## AgInGeTe₄ (I-4)
r2SCAN shifted to the HSE06 gap with spin–orbit coupling results
ordinary index n_o at 589 nm (E ⊥ c): 3.87
n_c(589 nm): 3.72

## rubidium calcium erbium bromide RbCaErBr₆ (P-31c)
r2SCAN+rVV10 shifted to the HSE06 gap results
ordinary index n_o at 589 nm (E ⊥ c): 1.75
n_c(589 nm): 1.74

## IrSb2 (P21/c)
r2SCAN shifted to the HSE06 gap results
b-axis refractive index at 589 nm: 4.66
RI (589 nm, ⊥ bc plane): 4.93
n_c(589 nm): 4.86

## thulium copper oxide Tm₃CuO₆ (P-1)
r2SCAN shifted to the HSE06 gap results
RI at 589 nm (vibration direction 36° from a): 1.99
refractive index at 589 nm at 28° to the c axis: 2.52
refractive index n at 18° from [010] (λ = 589 nm): 2.62

## RbScSiO₄ (P2₁/m)
r2SCAN shifted to the HSE06 gap results
b-axis refractive index at 589 nm: 1.69
refractive index at 589 nm at 31° to the c axis: 1.69
RI at 589 nm (vibration direction 12° from a): 1.75

## barium iron tungsten oxide Ba₂FeWO₆ (Immm)
r2SCAN+U shifted to the HSE06 gap results
refractive index for 589 nm light polarised parallel to the a-axis: 2.39
b-axis refractive index at 589 nm: 2.35
n_c(589 nm): 2.44

## barium cobalt phosphide BaCo₂P₂ (P3₂21)
r2SCAN shifted to the HSE06 gap results
ordinary index n_o at 589 nm (E ⊥ c): 3.08
n_c(589 nm): 3.00

## K2ZrH6 (Ama2)
r2SCAN shifted to the HSE06 gap results
refractive index for 589 nm light polarised parallel to the a-axis: 2.01
b-axis refractive index at 589 nm: 1.90
n_c(589 nm): 1.91